Task: estimate the HSE result for a sulfur dopant on an aluminum site in a-AlHfO (atomic ratio Al:Hf:O = 25:12.5:62.5) (remark: this method missed its lab check; a learned potential made the glass).
Answer: standard deviation over sites of the vertical level above valence band (charge +2 to +1) 0.47 eV and standard deviation over sites of the vertical level above valence band (charge 0 to +1) 0.25 eV

Q: What does HSE give for As on Zr's site in amorphous ZrO2 (remark: this method missed its lab check; a learned potential made the glass)?
A: The standard deviation over sites of the vertical level above valence band (charge 0 to +1) is 0.24 eV, the standard deviation over sites of the vertical level above valence band (charge 0 to -1) is 0.25 eV and the standard deviation over sites of the vertical level above valence band (charge -1 to 0) is 0.32 eV.

Task: estimate the HSE result for a silicon-on-oxygen antisite defect in a-LaSiO (atomic ratio La:Si:O = 18.2:18.2:63.6) (remark: this method missed its lab check; a learned potential made the glass; only 2 of 6 sites gave a value).
Answer: standard deviation over sites of the vertical level above valence band (charge +2 to +1) 0.01 eV

Task: estimate the HSE result for a tellurium dopant on an aluminum site in a-AlN (atomic ratio Al:N = 50:50) (remark: this method missed its lab check in oxides; a learned potential made the glass; often inside a band).
Answer: standard deviation over sites of the vertical level above valence band (charge +2 to +3) 0.25 eV and standard deviation over sites of the vertical level above valence band (charge +1 to 0) 0.33 eV